First-principles data

Within r2SCAN, Y3RuGa in Fmmm is found to have an interband ε2 (0.5 eV) of 59, an interband ε2 (0.75 eV) of 46, an interband ε2 (1 eV) of 36, an interband ε2 (1.25 eV) of 29, an interband ε2 (1.5 eV) of 22 and an interband ε2 (2 eV) of 19.